| crystal | symmetry | system | theory | remark | result | experiment |
|---|---|---|---|---|---|---|
| samarium tantalate (SmTaO<sub>4</sub>) | No. 15 | - | HSE06 | 4f levels left out | calculated E<sub>g</sub> 5.71 eV | optical gap = 3.68 eV (diffuse reflectance) |
| Na2Ga2GeSe6 | Fdd2 | - | r2SCAN+rVV10 and r2SCAN | - | maximum e<sub>33</sub> over all directions 0.45 C/m2; absolute value of the hydrostatic piezoelectric charge coefficient 1.5 pC/N | - |
| Mg<sub>4</sub>Ag<sub>5</sub>In | No. 123 | - | r2SCAN with the coupling to phonons | - | linear specific heat coefficient γ<sub>el</sub> (r2SCAN, incl. any SOC correction) 8.43 mJ/(mol K²) | - |
| tin tungstate (SnWO<sub>4</sub>) | No. 13 | - | r²SCAN | - | effective mass of electrons 2.50 m_0 | - |
| MnScInSe3 | P21/m | - | r2SCAN+rVV10 | - | energy above hull (E<sub>hull</sub>) 71 meV atom⁻¹; cohesive energy 4.24 eV per atom; crystal density 4.92 g/cm^3 | - |
| KScNb6Cl18 | R3 | - | r²SCAN | - | shortest Nb–Cl bond length 2.44 Å; shortest Sc–Cl bond length 2.49 Å; shortest K–Cl bond length 3.43 Å | - |
| bismuth chromite (BiCrO<sub>3</sub>) | No. 161 | - | r2SCAN+U | - | electron effective mass m<sub>n</sub>* (density of states) 1.2 m_0; conduction-band effective DOS at room temperature 3.2e+19 cm^-3; CB1–CB2 separation within the CBM spin channel 0.17 eV; hole eff. mass 2.3 m_0; valence band DOS mass 7.6 m_0; hole effective density of states (Nv) at room temperature 5.3e+20 cm^-3 | - |
| ZnNiCrO(PO4)2 | Pnma | - | r2SCAN+U | - | V<sub>zz</sub>(Zn) 2.97 ×10²¹ V/m²; asymmetry parameter η of the Zn EFG tensor 0.58; abs(C<sub>Q</sub>) for Zn 8.77 MHz; highest pure quadrupole resonance frequency of zinc 2.49 MHz; V<sub>zz</sub>(Ni) 4.02 ×10²¹ V/m²; asymmetry parameter η of the Ni EFG tensor 0.89 | - |
| Tl<sub>2</sub>Hg<sub>3</sub>Se<sub>4</sub> | No. 15 | - | r2SCAN+rVV10 | - | energy separation between the two highest valence bands 0.00 eV | - |
| Ba3Sb2O8 | R-3m | - | HSE06 | - | ε<sub>∞</sub> 3.34; refractive index (RI) 1.83; refractive index anisotropy (Δn) 0.043; sub-bandgap reflectance 0.086; electronic dipole polarizability 23.9 Å³ per formula unit | - |
| CoNaO8S2 | C2/m | - | r2SCAN+U | - | V/N 12.1 Å3/atom | - |
| TaTiWMo | F-43m | - | r²SCAN | - | N(E) within ~0.2 eV of E<sub>F</sub> 1.171 states/eV per atom; average band velocity magnitude at E<sub>F</sub> 5.280 10⁵ m/s; free-carrier plasma energy averaged over all directions 8.004 eV; directionally averaged resistivity–mean free path product 4.843 10⁻¹⁶ Ω m² | - |
| LuBi3O6 | R-3 | - | r²SCAN | has imaginary modes | frequency of the most unstable phonon mode -46 cm^-1; upper limit of the phonon spectrum 653 cm^-1 | - |
| CsLi<sub>2</sub>Br<sub>2</sub>Cl | No. 63 | - | r2SCAN+rVV10 | - | hole mass parallel to the c-axis 2.5 m_0; hole mass along the b-axis 2.7 m_0; a-axis hole effective mass 14 m_0 | - |
| Bi3AsTe6 | R3m | - | r2SCAN+rVV10 and r2SCAN | - | frequency of the most intense IR-active phonon 52 cm^-1; intensity of the strongest infrared line 4194 km/mol; total infrared absorption intensity 7088 km/mol; maximum polar LO phonon wavenumber 176 cm^-1 | - |
| Cu<sub>2</sub>MgO<sub>4</sub> | No. 88 | - | r²SCAN | - | ε<sub>∞</sub> 9.08; lattice contribution to the static dielectric constant 6.45; refractive index (RI) 3.01; refractive index anisotropy (Δn) 0.705; sub-bandgap reflectance 0.252; electronic dipole polarizability 11.7 Å³ per formula unit | - |
| Ag<sub>4</sub>NiF<sub>7</sub> | No. 2 | - | r2SCAN+U | metallic, and in good metals electrons carry most of the heat | Pugh's ductility index (B/G) 3.61; longitudinal sound velocity 3.51 km s⁻¹; v<sub>t</sub> 1.58 km s⁻¹; v<sub>m</sub> 1.78 km s⁻¹; T<sub>D</sub> 223 K; theoretical minimum κ<sub>L</sub> 0.66 W/mK | - |
| MgCo<sub>3</sub>Ru<sub>3</sub>P<sub>4</sub> | No. 187 | - | r²SCAN | - | V/N 12.4 Å3/atom | - |
| Ba<sub>4</sub>CaLa<sub>3</sub>Te<sub>8</sub> | No. 166 | - | r2SCAN+rVV10 | - | shortest Ca–Te bond length 3.23 Å; shortest La–Te bond length 3.26 Å; shortest Ba–Te bond length 3.44 Å | - |
| Y5Sc3 | P4mm | neutral Sc vacancy (next to 6 Sc and 6 Y), 32-atom cell | r²SCAN | - | N(E) within ~0.4 eV of E<sub>F</sub> 1.722 states/eV per atom | - |
| InGa<sub>2</sub>AlO<sub>6</sub> | No. 15 | - | r²SCAN | - | r2SCAN-calculated gap in the absence of spin-orbit effects 2.75 eV | - |
| Tl<sub>2</sub>GeS<sub>4</sub> | No. 2 | - | DD-r2SCANH with spin-orbit coupling | - | calculated E<sub>g</sub> 2.79 eV | - |
| Cs<sub>2</sub>SeS<sub>2</sub> | No. 36 | - | rSCAN | doubtful: it includes the strain energy of another functional's geometry | ΔE<sub>f</sub> -0.96 eV per atom | - |
| antimony trisulfide (Sb<sub>2</sub>S<sub>3</sub>) | No. 11 | isolated sheet, 2L | r2SCAN+rVV10 | - | cleavage energy E<sub>cl</sub> 0.39 J/m^2 | - |